KAuUTe3 (Cmcm) was studied in HSE06, where its calculated Eg equals 1.25 eV.
BaMnO2Cl (Cmcm) was studied in r²SCAN+U, where its Mn quadrupolar coupling magnitude equals 87.3 MHz, its highest nuclear quadrupole resonance frequency of manganese equals 26.1 MHz, its main component Vzz of the EFG tensor at O equals -3.14 ×10²¹ V/m², its electric field gradient asymmetry η at the oxygen nucleus equals 0.44, its O quadrupolar coupling magnitude equals 1.95 MHz and its highest nuclear quadrupole resonance frequency of oxygen equals 0.564 MHz.